| Formula | Space group | Method | Result |
|---|---|---|---|
| MoSeS | P3̄m1, trigonal | r2SCAN+rVV10 | 1D u_rms(Mo) at 0 K 0.032 Å; 1D u_rms(Se) at 0 K 0.037 Å; 1D u_rms(S) at 0 K 0.045 Å |
| Rb₄NaCuO₂Se | P4/mmm, tetragonal | r2SCAN+rVV10 shifted to the HSE06 gap | n∞ 1.78; optical dielectric constant 3.17; real refractive index (589 nm) 1.86; birefringence in the long-wavelength limit 0.021; refractive-index anisotropy at 589 nm 0.029; direct optical absorption onset E_onset at 1 μm⁻¹ 3.10 eV |
| Ca4Ge5Si2 | P2/m | r²SCAN | PDOS(EF) of calcium 3d orbitals per eV per atom of Ca 0.36; PDOS(EF) of germanium 4s orbitals per eV per atom of Ge 0.047; PDOS(EF) of germanium 4p orbitals per eV per atom of Ge 0.31; PDOS(EF) of silicon 3p orbitals per eV per atom of Si 0.26 |
| Ba3YTe4 | Cmmm | r2SCAN+rVV10 | Ba 5p PDOS per atom integrated over occupied states 6.0; barycentre of the filled part of the Ba 5p band referenced to the Fermi energy -14.63 eV; Y 4d PDOS per atom integrated over occupied states 2.0; Te 5s PDOS per atom integrated over occupied states 1.8; barycentre of the filled part of the Te 5s band referenced to the Fermi energy -11.82 eV; Te 5p PDOS per atom integrated over occupied states 5.2 |